Formula  Symmetry  Method  Volume of the unit cell (12 atoms) [Å³]
SiGe  Imm2  GFN1-xTB (tight binding)  277.7